[r²SCAN] NiPdHg4 (space group P4/mmm, #123): net magnetic moment μ = 0.00 μB/atom
[GGA-PBEsol] TiWAlC (space group P63mc): ρ = 8.546 g/cm3, average nearest-neighbor distance = 2.262 Å, lattice parameter a = 2.994 Å, lattice parameter c = 13.55 Å, mean bond length between the Ti site and its 3 nearest neighbours = 2.076 Å